Computed values

compound & space group & case & theory & result \\
\hline
Cr1 P1 S3 Te1 & C2/m, #12 & T/K = 300 & r²SCAN+rVV10 & median speed (heat carriers along the worst direction) 1.2 km/s; median lifetime (heat carriers along the worst direction) 43 ps \\
O8 U1 V2 & Pnma, #62 & - & r2SCAN & hole mass (along b) 4.2 m_e; hole mass (along c) 11 m_e; hole mass (along a) 14 m_e \\
Mn3 O8 W2 & C2/c, #15 & - & r²SCAN+U & density 6.55 g/cm³; energy above competing phases 172 meV/atom \\
Pd1 Sr1 Te1 & I4₁md, #109 & - & HSE06 & calculated smallest direct gap 0.980 eV \\